Q: What does r2SCAN+rVV10 give for Cs2BeGeTe4 [#9]?
A: The energy of formation is -0.72 eV/atom.

Task: estimate the DFT-PBEsol result for CsIO3 [Pmn21] (remark: without LO-TO splitting).
Answer: top optical phonon 766 cm-1